Simulation summary

* layered perovskite O4Sr2Ti: WC volume of the conventional unit cell 188.8 Å³, number of atoms in the cell 14
* cubic perovskite CsCdF3 in Pm-3m: PET-OMat-S (machine-learned potential) cell volume 94.90 Å³, number of atoms in the cell 5
* Zn3P2S8 in P-4n2: DFT (r2SCAN) unit-cell volume 558.2 Å³, number of atoms in the cell 26, volume per atom 21.47 Å³
* BiS2Sc3Se4 in P2_1/m, no. 11: PET-OMat-S (machine-learned potential) conventional cell volume (20 atoms) 466.8 Å³
* NaTl3 in Pm-3m: DFT (r2SCAN) unit cell volume 111.9 Å³, number of atoms in the cell 4, volume per atom 27.98 Å³
* GaGeN2Ti4 in P-6m2, no. 187: DFT (PBEsol) unit cell volume 100.5 Å³, number of atoms in the cell 8
* TiWCu2 in Pmm2: RPBE cell volume (4 atoms) 58.94 Å³, volume per atom 14.73 Å³
* AsW in I4_1md, no. 109: DFT (PBEsol) unit-cell volume 128.3 Å³, number of atoms in the cell 8
* AuPdSn4 in I-4m2, no. 119: BEEF-vdW unit cell volume (Z = 2) 297.4 Å³, volume per atom 24.78 Å³
* B2In3N6Sc in Cm, no. 8: DFT (PBEsol) cell volume 279.0 Å³, number of formula units Z 2, volume per atom 11.63 Å³
* Co5Fe11 in Pm-3m, no. 221: DFT (r2SCAN) conventional cell volume 182.6 Å³, number of formula units Z 1, volume per atom 11.41 Å³
* CdN6 in C2, no. 5: hybrid DFT (HSE06) unit-cell volume (Z = 4) 436.1 Å³
* B2Rh2Sr in I4/mmm, no. 139: DFT (PBE) cell volume (Z = 2) 162.3 Å³, volume per atom 16.23 Å³
* TaMn4Cr in Amm2: DFT (r2SCAN) (remark: doubtful) volume of the unit cell 176.7 Å³, number of formula units Z 2
* HfSn2Ta2Zr in Fmm2, no. 42: hybrid DFT (HSE06) unit cell volume 501.3 Å³, number of atoms in the cell 24
* Ge2Si in I-4m2, no. 119: DFT (PBE) volume of the conventional unit cell 272.2 Å³, number of atoms in the cell 12